First-principles data

[DFT (r2SCAN)] Ca4SnN4 (P-1), on the lattice of Ca4TiN4: mean distance to the nearest neighbour = 2.193 Å, mean distance from the Sn site to its 4 nearest neighbours = 2.079 Å
[DFT-PBEsol] MnRh (Pm-3m), spins 120° spiral: mean distance to the nearest neighbour = 2.587 Å
[DFT-PBEsol] MnNbRh₂ (P4/mmm), at the lattice parameters of MnVRh₂: mean distance to the nearest neighbour = 2.594 Å, mean distance from the Nb site to its 12 nearest neighbours = 2.716 Å
[DFT-PBEsol] MnFeCo₃Ni₃ (P4mm), (001) biaxial strain, ε∥ = +3.6%, ε⊥ = 0: mean distance to the nearest neighbour = 2.484 Å, shortest distance from Mn to its first shell of neighbours = 2.514 Å, longest distance from Mn to its first shell of neighbours = 2.553 Å
[DFT (r2SCAN)] RbNaZnF6 (P312), on the lattice of RbNaHgF6: mean distance to the nearest neighbour = 2.056 Å
[DFT (r2SCAN)] W₂Si₃C₅ (Imm2), uniaxial [010] strain of +3%, laterally clamped: mean distance to the nearest neighbour = 1.939 Å, shortest distance from C to its first shell of neighbours = 1.913 Å, longest distance from C to its first shell of neighbours = 2.223 Å
[DFT (r2SCAN)] Co₂GaGe (Fm3̄m), at the lattice parameters of Co₂AlGe: mean distance to the nearest neighbour = 2.461 Å, mean distance from the Ga site to its 8 nearest neighbours = 2.461 Å
[DFT (r2SCAN)] MgTe (F4̄3m), at the lattice parameters of MnTe: mean distance to the nearest neighbour = 2.763 Å, mean distance from the Mg site to its 4 nearest neighbours = 2.763 Å
[DFT (r2SCAN)] Ga3B3As4Sb2 (P3m1), on the lattice of Al3B3As4Sb2: mean distance to the nearest neighbour = 2.294 Å, mean distance from the Ga site to its 4 nearest neighbours = 2.433 Å
[DFT-PBEsol] PbGe₂Se₃ (P2₁/m), at the lattice parameters of PbSn₂Se₃: mean distance to the nearest neighbour = 2.716 Å, mean distance from the Ge site to its 6 nearest neighbours = 2.943 Å
[DFT-PBEsol] Y₂ZnIn, thin film exposing the (110) face, ca. 8 Å thick, outermost indium exchanged for aluminum: mean distance to the nearest neighbour = 3.059 Å, height between the outermost atoms = 5.121 Å, distance from a replaced site to the nearest atom of the rest of the film = 3.111 Å
[DFT-PBEsol] CrPd8 (I4/mmm), (100) surface, 4.1 Å film (remark: not the ground state): mean distance to the nearest neighbour = 2.635 Å, distance between the film's outermost nuclei = 2.613 Å, shortest distance between two atoms = 2.603 Å
[DFT-PBEsol] CaSb₂RuO₆ (R3), uniaxial [0001] strain of -4.5%, laterally clamped: mean distance to the nearest neighbour = 2.048 Å, shortest distance from Ca to its first shell of neighbours = 2.189 Å, longest distance from Ca to its first shell of neighbours = 2.377 Å
[DFT (r2SCAN)] FeSi₅ (I4/mcm), at the lattice parameters of FeGa₅: mean distance to the nearest neighbour = 2.496 Å, mean distance from the Si site to its first shell of neighbours = 2.697 Å
[DFT (r2SCAN)] Nb₂W₈Mo (C2/m), (0 0 1) surface, 20.5 Å thick: mean distance to the nearest neighbour = 2.704 Å, distance between the film's outermost nuclei = 19.54 Å, shortest distance between two atoms = 2.569 Å
[DFT (r2SCAN)] delafossite PdCoO₂ (R3̄m), uniaxial [0001] strain of +1.5%, laterally clamped: mean distance to the nearest neighbour = 1.933 Å, shortest distance from Pd to its first shell of neighbours = 2.028 Å, longest distance from Pd to its first shell of neighbours = 2.028 Å